Calculated properties

- Sc2Ge2TeF13 [P-1], start: HSE06: derived from G0W0@HSE06 widening of HSE06's gap by G0W0 2.14 eV